trigonal MnTiTeO₆ (P3̄1c, No. 163), calculated at 600 K by r2SCAN+U → 3rd-order/2nd-order force ratio in percent for thermal displacements with classical statistics 19, percentage contribution of four-phonon processes to the scattering of heat-carrying phonons 11, 100 × κC/(κP + κC) 18
monoclinic SrTi₂O₅ (C2, No. 5), calculated at 300 K by r2SCAN meta-GGA → 3rd-order/2nd-order force ratio in percent for thermal displacements with classical statistics 14, percentage contribution of four-phonon processes to the scattering of heat-carrying phonons 18, 100 × κC/(κP + κC) 46
orthorhombic Rb₂PdSe₂ (Immm, No. 71), calculated at 300 K by r2SCAN+rVV10 → 3rd-order/2nd-order force ratio in percent for thermal displacements with classical statistics 22, percentage contribution of four-phonon processes to the scattering of heat-carrying phonons 12, 100 × κC/(κP + κC) 3
Ba2Sc2(B2O5)(BO3)2 (C2/c), at 300 K by r2SCAN meta-GGA → 3rd-order/2nd-order force ratio in percent for thermal displacements with classical statistics 13
monoclinic Cu₂HgSnTe₂Se₂ (C2, No. 5), calculated at 300 K by r2SCAN+rVV10 → 3rd-order/2nd-order force ratio in percent for thermal displacements with classical statistics 24, percentage contribution of four-phonon processes to the scattering of heat-carrying phonons 25, 100 × κC/(κP + κC) 4